DFT results

r²SCAN+rVV10 gives C22H30N2O12 [P-1, No. 2] a unit cell volume of 549.8 Å³ and a number of formula units Z of 1.
optB86b-vdW predicts that ordered NbW0.5Mo0.5 [Fm-3m, No. 225] has a cell volume (16 atoms) of 266.2 Å³.
GGA-PBE predicts that Al4Cu3NiTi4 [Pm, No. 6] has a unit cell volume (12 atoms) of 175.5 Å³.
r²SCAN+U predicts that VTcCl6 [P-31m] has a volume of the conventional unit cell (8 atoms) of 218.2 Å³ and a volume per atom of 27.28 Å³.
SCAN predicts that 9R-RuBaO3 [R-3m, No. 166] has a unit-cell volume (hexagonal axes) of 618.8 Å³, a number of atoms in the cell of 45 and a volume per atom of 13.75 Å³.
r²SCAN predicts that V6Li3O16 [Pm, No. 6] has a unit-cell volume of 273.8 Å³ and a number of formula units Z of 1.
MACE-MPA-0 (machine-learned potential) predicts that Ti3CdZnO8 [R3m, No. 160] has a volume of the unit cell (hexagonal axes, 39 atoms) of 488.2 Å³.
revPBE gives Ir2Ce [Fd-3m, No. 227] a unit cell volume (Z = 8) of 448.3 Å³.
r²SCAN+rVV10 gives GeSb4Se7 [P-3m1, No. 164] a volume of the unit cell (Z = 1) of 314.8 Å³.
r²SCAN gives IrCa6Ba2 [Fm-3m, No. 225] a cell volume (36 atoms) of 1563 Å³ and a volume per atom of 43.42 Å³.
r²SCAN predicts that ordered SnSe0.75Te0.25 [Cmmm, No. 65] has a conventional cell volume of 455.4 Å³ and a number of atoms in the cell of 16.
SevenNet-0 (machine-learned potential) predicts that Mn8Ge [I4/mmm, No. 139] has a unit-cell volume (18 atoms) of 202.8 Å³.
AM05 predicts that ZnCu2Cl4 [P-42m, No. 111] has a unit cell volume (Z = 1) of 152.3 Å³ and a volume per atom of 21.76 Å³.
GGA-PBE predicts that OsTaLiSi [F-43m, No. 216] has a conventional cell volume of 224.2 Å³ and a number of formula units Z of 4.
GGA-PBE gives Fe6AgP4 [P-6m2] a conventional cell volume of 127.8 Å³ and a number of atoms in the cell of 11.
LDA predicts that Bi [Im-3m] has a unit cell volume of 58.77 Å³, a number of atoms in the cell of 2 and a volume per atom of 29.38 Å³.